r2SCAN+U predicts that tetragonal Al1 Fe1 O6 Sr2 in P4/mmm has a unit-cell volume (10 atoms) of 110.7 Å³ and a volume per atom of 11.07 Å³.
PBEsol gives rock-salt SnTe in Fm-3m a unit-cell volume (8 atoms) of 247.1 Å³.
SCAN0 predicts that SnHgS2 in R-3m has a unit-cell volume (hexagonal axes) of 316.4 Å³ and a number of formula units Z of 3.
r2SCAN predicts that rhombohedral Hf2 In2 N1 in R-3m has a unit-cell volume (hexagonal axes, Z = 3) of 279.7 Å³.
r2SCANh gives trigonal Ba3 Bi6 Ca1 Mg5 in P31m a unit-cell volume of 529.5 Å³, a number of atoms in the cell of 15 and a volume per atom of 35.30 Å³.
HSE06 gives tetragonal O4 Rb2 Sn1 Sr1 in I-4 a unit-cell volume of 354.9 Å³ and a number of formula units Z of 2.
HSEsol predicts that monoclinic rubidium carbonate in P21/c has a unit-cell volume of 426.7 Å³ and a number of atoms in the cell of 24.
r2SCAN predicts that Ba3Pb5O12 in R3 has a unit-cell volume (hexagonal axes) of 940.2 Å³, a number of atoms in the cell of 60 and a volume per atom of 15.67 Å³.